Calculated properties

Crystal; Symmetry; Method; Result
tetragonal Ag1 Cd1 Mg1 Sc3; I4/mmm, no. 139; HSE06; "unit cell volume 520.4 Å³; number of formula units Z 4"
Tl-2212 (Tl2Ba2CaCu2O8); -; rev-vdW-DF2; "unit cell volume 444.3 Å³; number of formula units Z 2"
monoclinic Ca1 N1 Nb1 O2; Cc, no. 9; r2SCAN; "unit cell volume 254.2 Å³; number of atoms in the cell 20"
triclinic Ag2 F15 V2; P-1, no. 2; r²SCAN+U; unit cell volume (Z = 1) 296.2 Å³
orthorhombic H1 Na1 Se1; Ama2, no. 40; r2SCAN; "unit cell volume 301.9 Å³; number of atoms in the cell 12"
tetragonal Au1 Mg4 Tl1; I422, no. 97; PET-OMat-S (machine-learned potential); "unit cell volume (Z = 2) 271.3 Å³; volume per atom 22.61 Å³"
monoclinic C5 Ge3 Pb3 Si4 Sn1; Pm, no. 6; r2SCAN; "unit cell volume 288.2 Å³; number of atoms in the cell 16"
Ca3SiSe5; R-3m; r2SCAN; "unit cell volume (hexagonal axes) 2944 Å³; number of formula units Z 12; volume per atom 27.26 Å³"
monoclinic Al4 Ca3 Mg2; C2/m, no. 12; r2SCAN; "unit cell volume 434.9 Å³; number of formula units Z 2; volume per atom 24.16 Å³"
GeSbTe; P3m1; r²SCAN+rVV10; unit cell volume (Z = 2) 172.4 Å³
chalcopyrite CuAlTe2; -; HSE06; "unit cell volume 443.2 Å³; number of formula units Z 4"
orthorhombic Ru1 Zr3; Cmcm, no. 63; r2SCAN; "unit cell volume 335.7 Å³; number of atoms in the cell 16; volume per atom 20.98 Å³"
layered perovskite Sr2TiO4; -; r2SCAN; "unit cell volume (Z = 2) 190.3 Å³; volume per atom 13.59 Å³"
orthorhombic Ba4 Cd1 Sn4 Zn3; Imm2, no. 44; HISS; "unit cell volume 778.5 Å³; number of formula units Z 2"
monoclinic O3 Pb1 Si1; P2/c, no. 13; r²SCANh; unit cell volume (Z = 12) 894.6 Å³
orthorhombic In2 S2 Se2 Sr1; Cccm, no. 66; PBEsol; "unit cell volume 751.3 Å³; number of formula units Z 4"